{"formula": "hexagonal MgNi6As4", "sg": "P-6m2", "xc": "BEEF-vdW", "volume of the conventional unit cell [Å³]": 153.0, "number of formula units Z": 1}
{"formula": "Ba5Nb2O9(O2)", "sg": "Cmcm", "xc": "r²SCAN", "volume of the unit cell (Z = 4) [Å³]": 1163}
{"formula": "blue gold (AuIn2)", "xc": "revTPSS", "unit cell volume [Å³]": 277.3, "number of atoms in the cell": 12}
{"formula": "hexagonal Hf4SiN3", "sg": "P63/mmc", "xc": "PBEsol", "unit-cell volume [Å³]": 206.4, "number of atoms in the cell": 16}
{"formula": "Re3MoO12", "sg": "Im-3m", "xc": "MACE-MPA-0 (machine-learned potential)", "volume of the unit cell (32 atoms) [Å³]": 441.5}
{"formula": "cubic Rb2AuI", "sg": "Fm-3m", "xc": "rSCAN", "volume of the conventional unit cell (Z = 4) [Å³]": 629.8, "volume per atom [Å³]": 39.36}
{"formula": "D024 TiNi3", "xc": "r²SCAN", "unit cell volume (16 atoms) [Å³]": 182.1}
{"formula": "cubic MgZrIrMn", "sg": "F-43m", "xc": "r²SCAN", "unit cell volume (16 atoms) [Å³]": 273.1}